First-principles data

| Compound | Symmetry | Case | Theory | γ_surf [J/m2] |
|---|---|---|---|---|
| Zr₄TaAl₃ | No. 140 | (301)-oriented surface | r2SCAN | 2.01 |